First-principles data

ilmenite ZnSnO$_3$; DFT (r2SCAN); compression modulus 170 GPa
PdBi$_2$ contact to PtS$_2$ monolayer; r²SCAN+rVV10; unrelaxed W$_{sep}$ 0.418 J/m²; interface distance d 3.168 Å; WF of the contact 3.816 eV; vacuum level change (sheet-covered minus bare surface) 1.091 eV
oP10-CrB$_4$; r²SCAN, from the optical spectrum; intraband plasma energy ħω_p 2.20 eV
InAlP$_2$(110)/Ru$_2$P interface; r²SCAN with HSE06 band edges (remark: this method failed its lab check); Φ$_{Bn}$ 0.77 eV; Φ$_{Bp}$ 1.46 eV